r2SCAN+rVV10 gives a film of CoAl(110) on Nb$_3$Te(110) a work of separation of 3.95 J/m², a shortest distance across of 2.27 Å and a contact potential of 1.38 eV.

r2SCAN+rVV10 predicts that a film of Ti$_2$AlC(0001) on Zn$_3$P$_2$(101) (remark: this method failed a lab check: work of separation) has a work of separation of 2.92 J/m².